r2SCAN+rVV10 gives I4/mmm MoSi<sub>2</sub>(001) on P2<sub>1</sub>3 CoSi(100) a work of separation of 3.95 J/m², a shortest distance across of 2.16 Å and a contact potential of 0.04 eV. SevenNet-0 (machine-learned potential) gives BaEu4Ca [P4/mmm] a lowest optical phonon at the zone centre (negative if imaginary) of 22.59 cm⁻¹.